Computed values

Task: estimate the r2SCAN meta-GGA result for CaFeRuSi2 (I-4m2).
Answer: mean combined spin moment of each Fe atom and the polarization it induces 2.25 μB

Q: What does HSE06 hybrid DFT give for In4N2PSb (P3m1) (-1% biaxial strain in the (0001) plane)?
A: The average volume per atom is 21.6 Å3/atom.

Task: estimate the r2SCAN+rVV10 result for CaMgC2O6(10-11)/TaON(100).
Answer: work of separation 0.799 J m-2, minimum interfacial distance 2.14 Å and interfacial dipole -2.06 eV

Task: estimate the r2SCAN meta-GGA result for Ca3La (P4/nmm).
Answer: DOS at EF 1.06 per eV per atom

Task: estimate the r2SCAN meta-GGA result for VCo6Si (P4/mmm).
Answer: real part ε1 of the complex permittivity for 633 nm light -6.3 and ε″(633 nm) 34

Q: What does r2SCAN meta-GGA give for NaReO4 (I41/a)?
A: The mean Bader charge on sodium atoms is 0.92 e, the mean Bader charge on rhenium atoms is 2.97 e and the mean Bader charge on oxygen atoms is -0.97 e.

Task: estimate the r2SCAN + SOC result for TaAs2 (C2/m) (remark: The undoped crystal's own electrons and holes change the coefficient by 10 μV/K or more up to 10²⁰ per cm³ at 300 K, up to 10²⁰ at 600 K and up to 10²¹ at 900 K, and the second set's often at heavier doping and lower temperature too. Those values, of which some even have their sign reversed, hang on the overlap, and on giving electrons and holes the same relaxation time. r2SCAN can close a real gap. HSE06 gives these bands no gap).
Answer: S (undoped, highest-σ direction, 300 K) -26 uV/K, S (undoped, highest-σ direction, 600 K) -50 uV/K, S (undoped, highest-σ direction, 900 K) -64 uV/K, Seebeck coefficient α without doping (second most conductive axis, T = 300 K) 8 uV/K, Seebeck coefficient α without doping (second most conductive axis, T = 600 K) -7 uV/K and Seebeck coefficient α without doping (second most conductive axis, T = 900 K) -16 uV/K

Task: estimate the HSE06 hybrid DFT result for In2Te5 (I4/m) (-3% biaxial strain in the (001) plane) (remark: without LO-TO splitting).
Answer: top zone-centre optical mode 195 cm-1